Calculated properties

- rock-salt vanadium(II) oxide [Fm-3m]: HSE06+D3 spin moment of V 2.11 μB